Compound; Symmetry; Functional; Result
ThFe2Si2; I4/mmm; DFT (r2SCAN); sizes of spin moments (with spin-orbit coupling, Fe) 2.30 μB
CoPdPtAu; P4mm; DFT (r2SCAN); "sizes of spin moments (with spin-orbit coupling, Co) 2.30 μB; sizes of spin moments (with spin-orbit coupling, Pd) 0.27 μB; sizes of spin moments (with spin-orbit coupling, Pt) 0.33 μB"
KAmPO4; Pnma; DFT (r2SCAN); sizes of spin moments (with spin-orbit coupling, Am) 6.19 μB